Calculated properties

| Formula | Space group | Functional | Result | experimental value |
|---|---|---|---|---|
| monoclinic TeBrCl | P2_1/c, No. 14 | r2SCAN+rVV10 | shear modulus 9 GPa; Young's modulus 22 GPa | - |
| C9H14CdKN3O10 | P-1 | r2SCAN+rVV10 | shear modulus 10.3 GPa; Young's modulus 27.6 GPa; Poisson ratio 0.33; density 2.21 g/cm³; hydrostatic bulk modulus 20.0 GPa; universal anisotropy index 3.1 | - |
| orthorhombic Ca3AlN3 | Cmce, No. 64 | DFT (r2SCAN) | shear modulus 40.7 GPa; Young's modulus 109 GPa; Poisson ratio 0.33; density 3.16 g/cm³; hydrostatic bulk modulus 108 GPa; universal anisotropy index 2.2 | Ca3AlN3 (monoclinic, P21/c): density = 2.993 g/cm³ (single crystal, calculated from X-ray cell) |
| orthorhombic Tm6Fe2Tl | Immm, No. 71 | DFT (r2SCAN) | shear modulus 31 GPa; Young's modulus 80 GPa | - |